Task: estimate the DFT-HSE06 result for Ti on Al's site in amorphous AlN (remark: this method missed its lab check in oxides; a learned potential made the glass).
Answer: standard deviation over sites of the vertical charge transition level above the VBM, charge +1 to 0 0.32 eV and standard deviation over sites of the vertical charge transition level above the VBM, charge 0 to +1 0.41 eV

Q: What does DFT-HSE06 give for W on Al's site in amorphous Al2SiO5 (remark: this method missed its lab check; a learned potential made the glass; HSE06 spreads holes too much in silica)?
A: The standard deviation over sites of the vertical charge transition level above the VBM, charge +2 to +1 is 0.34 eV, the standard deviation over sites of the vertical charge transition level above the VBM, charge +1 to +2 is 0.31 eV, the standard deviation over sites of the vertical charge transition level above the VBM, charge +1 to 0 is 0.23 eV, the standard deviation over sites of the vertical charge transition level above the VBM, charge 0 to +1 is 0.18 eV and the standard deviation over sites of the vertical charge transition level above the VBM, charge -1 to 0 is 0.45 eV.

Q: What does DFT-HSE06 give for a cadmium-for-hafnium substitution in melt-quenched amorphous O₀.₆₆₆₇Hf₀.₃₃₃₃ (remark: this method missed its lab check; a learned potential made the glass)?
A: The standard deviation over sites of the vertical charge transition level above the VBM, charge -1 to -2 is 0.32 eV.

Q: What does DFT-HSE06 give for an indium-for-silicon substitution in melt-quenched amorphous N-Si (42.9 at.% Si, balance N) (remark: this method missed its lab check in oxides; a learned potential made the glass; only 2 of 6 sites gave a value)?
A: The standard deviation over sites of the vertical charge transition level above the VBM, charge 0 to -1 is 0.89 eV, the standard deviation over sites of the vertical charge transition level above the VBM, charge -2 to -1 is 0.28 eV and the standard deviation over sites of the vertical charge transition level above the VBM, charge -2 to -3 is 0.20 eV.